First-principles data

| Crystal | Space group | Functional | Remark | Result |
|---|---|---|---|---|
| Sn3(AsO4)F3 | R3 | DFT (r2SCAN) | has imaginary modes | largest imaginary phonon frequency -16 cm^-1; ω_max 874 cm^-1; highest long-wavelength LO phonon frequency ωLO 874 cm^-1 |
| BiMg2O6P | Cmcm | DFT (r2SCAN) | has imaginary modes | largest imaginary phonon frequency -43 cm^-1; ω_max 1158 cm^-1; highest long-wavelength LO phonon frequency ωLO 1158 cm^-1 |
| Nb5YK2O15 | Cmmm | DFT (r2SCAN) | has imaginary modes | largest imaginary phonon frequency -211 cm^-1; ω_max 949 cm^-1; highest long-wavelength LO phonon frequency ωLO 923 cm^-1 |
| TiSnB2O6 | R-3 | DFT (r2SCAN) | has imaginary modes | largest imaginary phonon frequency -88 cm^-1; ω_max 1358 cm^-1; highest long-wavelength LO phonon frequency ωLO 1351 cm^-1 |
| IrBa3O6 | P4/mnc | DFT (r2SCAN) | has imaginary modes | largest imaginary phonon frequency -78 cm^-1; ω_max 733 cm^-1 |
| AsTe | C2 | r2SCAN+rVV10 | has imaginary modes | largest imaginary phonon frequency -12 cm^-1; ω_max 234 cm^-1 |
| HfAg3Y3Se8 | R-3m | r2SCAN+rVV10 | has imaginary modes | largest imaginary phonon frequency -19 cm^-1; ω_max 227 cm^-1; highest long-wavelength LO phonon frequency ωLO 226 cm^-1 |
| CaBiO2(NO3) | Imm2 | r2SCAN+rVV10 | has imaginary modes | largest imaginary phonon frequency -197 cm^-1; ω_max 1528 cm^-1; highest long-wavelength LO phonon frequency ωLO 1507 cm^-1 |